crystal  space group  method  result  observed
tetragonal K$_4$Os$_2$OCl$_{10}$  I4/mmm, no. 139  r2SCAN+rVV10 shifted to the HSE06 gap  ordinary index n$_o$ at 589 nm (E ⊥ c) 1.95; refractive index n$_c$ at 589 nm 6.88  -
monoclinic K$_3$MnCl$_6$  P2$_1$/c, no. 14  r2SCAN+U+rVV10 shifted to the HSE06 gap  index of refraction for b-polarized light (589 nm) 1.70; n (λ = 589 nm, E at 47° to a) 1.80; refractive index at 589 nm at 13° to the c axis 1.85  -
monoclinic Rb$_3$Bi$_2$PuTe$_6$  C2/m, no. 12  r2SCAN+rVV10 shifted to the HSE06 gap  refractive index at 589 nm normal to the ab plane 2.71; index of refraction for b-polarized light (589 nm) 3.06; refractive index along the a axis at 589 nm 3.08  -
Li3NpSe4  P2/c  r2SCAN shifted to the HSE06 gap  refractive index at 589 nm nearly normal to the ab plane 2.52; index of refraction for b-polarized light (589 nm) 2.45; n (λ = 589 nm, E at 5° to a) 2.94  -
α-S  -  r2SCAN+rVV10 shifted to the HSE06 gap  refractive index along the a axis at 589 nm 2.23; index of refraction for b-polarized light (589 nm) 2.35; refractive index n$_c$ at 589 nm 2.58  refractive index = 2.04 (orthorhombic, at 589 nm, anisotropic crystal), refractive index = 2.038 (native sulphur)
hexagonal HoHS  P$\bar{6}$m2, no. 187  r2SCAN shifted to the HSE06 gap  ordinary index n$_o$ at 589 nm (E ⊥ c) 2.78; refractive index n$_c$ at 589 nm 2.72  -
orthorhombic LiMoSb$_2$O$_8$  Cmmm, no. 65  r2SCAN+U shifted to the HSE06 gap  refractive index along the a axis at 589 nm 2.44; index of refraction for b-polarized light (589 nm) 2.16; refractive index n$_c$ at 589 nm 2.34  -
hexagonal La$_3$CuSnS$_7$  P6$_3$, no. 173  r2SCAN shifted to the HSE06 gap  ordinary index n$_o$ at 589 nm (E ⊥ c) 2.72; refractive index n$_c$ at 589 nm 2.63  -
tetragonal Rb$_3$Mg$_2$I$_2$Br$_5$  I4/mmm, no. 139  r2SCAN shifted to the HSE06 gap + spin-orbit coupling  ordinary index n$_o$ at 589 nm (E ⊥ c) 1.83; refractive index n$_c$ at 589 nm 1.86  -
triclinic C$_{13}$H$_{16}$O$_2$  P$\bar{1}$, no. 2  r2SCAN+rVV10 shifted to the HSE06 gap  n (λ = 589 nm, E at 47° to a) 1.60; refractive index at 589 nm in a direction 41° from the b axis 1.74; refractive index at 589 nm at 18° to the c axis 1.80  -
orthorhombic RbLiPaSe$_3$  Cmcm, no. 63  r2SCAN+rVV10 shifted to the HSE06 gap  refractive index along the a axis at 589 nm 2.36; index of refraction for b-polarized light (589 nm) 2.15; refractive index n$_c$ at 589 nm 2.30  -
orthorhombic In$_2$TiO$_5$  Cmcm, no. 63  r2SCAN shifted to the HSE06 gap  refractive index along the a axis at 589 nm 2.05; index of refraction for b-polarized light (589 nm) 2.10; refractive index n$_c$ at 589 nm 2.11  -